First-principles data

Q: What does r2SCAN+rVV10 give for LaTaN2O in Pmc21?
A: The cell volume V is 132.1 Å³ and the number of atoms in the cell is 10.

Task: estimate the r²SCAN result for InGaPSb in P2221.
Answer: cell volume V 217.3 Å³ and number of formula units Z 2

Q: What does LDA give for CoLaSr in Cmcm?
A: The cell volume V is 336.0 Å³ and the number of formula units Z is 4.

Task: estimate the GGA-PBEsol result for Sr2SeSO2 in Pm (remark: doubtful: the cells may differ in a second way, such as a distortion that only some of them made, so their differences needn't come from the stated change).
Answer: cell volume V (Z = 1) 124.7 Å³

Task: estimate the HSE result for CaBi2O(BO3)2 in Pnma.
Answer: cell volume V (Z = 4) 635.0 Å³

Task: estimate the PET-OMAD-S (machine-learned potential) result for Zn in P6/mmm.
Answer: cell volume V (3 atoms) 43.41 Å³

Q: What does GGA-PBEsol give for C6CdCs2FeN6 in Fm-3m?
A: The cell volume V is 1213 Å³ and the number of atoms in the cell is 64.

Task: estimate the r²SCAN result for Ag2CsKO4 in C2.
Answer: cell volume V 365.3 Å³, number of formula units Z 2 and volume per atom 22.83 Å³

Q: What does HSE give for AsFe2PSe2 in P21?
A: The cell volume V is 177.1 Å³ and the number of formula units Z is 2.

Task: estimate the LAK result for NbSi2W in P4mm.
Answer: cell volume V 60.28 Å³ and number of formula units Z 1

Task: estimate the OFR2 result for CaCu2Ga in R-3m.
Answer: cell volume V (hexagonal axes) 222.4 Å³ and number of formula units Z 3

Task: estimate the GGA-PBE result for Ta3CN2 in R32.
Answer: cell volume V (hexagonal axes, Z = 3) 197.8 Å³

Q: What does GGA-PBEsol give for MgZrNi2In in Cmmm?
A: The cell volume V is 329.0 Å³ and the number of atoms in the cell is 20.

Task: estimate the HSE result for AgS2Y in C2/m.
Answer: cell volume V 376.9 Å³, number of atoms in the cell 16 and volume per atom 23.55 Å³

Q: What does r²SCAN give for Ga4LaPdRh2 in R-3m?
A: The cell volume V (hexagonal axes, Z = 3) is 421.9 Å³ and the volume per atom is 17.58 Å³.

Q: What does SevenNet-0 (machine-learned potential) give for LuO3Y in I4/mcm?
A: The cell volume V is 278.0 Å³ and the number of atoms in the cell is 20.

Q: What does EAM (force field) give for Ta6Ni7 in R-3m?
A: The cell volume V (hexagonal axes) is 532.1 Å³ and the number of atoms in the cell is 39.

Q: What does GGA-PBEsol give for CuInSn2 in P-6m2?
A: The cell volume V is 184.9 Å³ and the number of atoms in the cell is 8.

Q: What does HISS give for β-MoO3?
A: The cell volume V is 216.6 Å³ and the number of formula units Z is 4.

Task: estimate the r²SCAN result for GeMn2SnSr2 in Imma (remark: not the ground state; doubtful).
Answer: cell volume V (24 atoms) 642.1 Å³

Q: What does r²SCAN give for tetragonal OPt?
A: The cell volume V is 51.56 Å³ and the number of formula units Z is 2.

Task: estimate the r2SCAN+rVV10 result for Ba3Bi2N2Sr3 in P63/mmc.
Answer: cell volume V (20 atoms) 614.6 Å³

Task: estimate the GGA-PBE result for alpha-CuInSe2.
Answer: cell volume V 406.8 Å³, number of atoms in the cell 16 and volume per atom 25.42 Å³

Q: What does HSE give for Zr2CrN in R-3m?
A: The cell volume V (hexagonal axes) is 203.5 Å³, the number of atoms in the cell is 12 and the volume per atom is 16.96 Å³.

Q: What does r2SCAN+U give for Cr4S8Si in F-43m?
A: The cell volume V (Z = 4) is 969.3 Å³.

Q: What does r²SCAN give for YMg5Rh in Cmcm?
A: The cell volume V is 608.7 Å³ and the number of atoms in the cell is 28.

Q: What does r²SCAN give for Mg3Zn3In2N2S6 in Pca21?
A: The cell volume V is 1243 Å³ and the number of formula units Z is 4.

Task: estimate the GGA-PBEsol result for LiPt in P-6m2.
Answer: cell volume V 26.90 Å³ and number of formula units Z 1

Task: estimate the GGA-PBEsol result for Sr2Al2Se5 in Ima2.
Answer: cell volume V (Z = 4) 936.2 Å³ and volume per atom 26.01 Å³

Task: estimate the PET-OMat-S (machine-learned potential) result for KLaO2 in R-3m.
Answer: cell volume V (hexagonal axes) 227.8 Å³ and number of atoms in the cell 12

Task: estimate the HSE result for RbZn2I5 in C2.
Answer: cell volume V 708.4 Å³ and number of atoms in the cell 16

Task: estimate the GGA-PBE result for O6Sn2TiZr in Pmm2.
Answer: cell volume V (10 atoms) 139.4 Å³